DFT results

When cubic CaTiO3 (Pm-3m) is calculated with r2SCAN with spin–orbit coupling, the valence split off energy is 0.019 eV, the valence spin splitting is 0.00 meV, the valence spin splitting coefficient α is 0.00 eV Å, the conduction split off energy is 0.028 eV and the conduction spin splitting is 0.00 meV.